Computed values

Calculations on KMgAlF6 (Imma) with r2SCAN shifted to the HSE06 gap yield a refractive index at 589 nm (along a) of 1.36, a refractive index at 589 nm (along b) of 1.35 and a refractive index at 589 nm (along c) of 1.35.
Calculations on triclinic C16H12Ca3N2O16 (No. 2) with r2SCAN+rVV10 shifted to the HSE06 gap yield a refractive index at 589 nm (at 25° from a) of 1.53, a refractive index at 589 nm (at 16° from c) of 1.81 and a refractive index at 589 nm (at 29° from b) of 1.84.